{"formula": "HgAl2Se4", "sg": "Fd-3m", "case": "at a temperature of 300 K", "xc": "r2SCAN", "frequency below which heat is carried (50%) [cm-1]": 32, "frequency below which heat is carried (90%) [cm-1]": 132}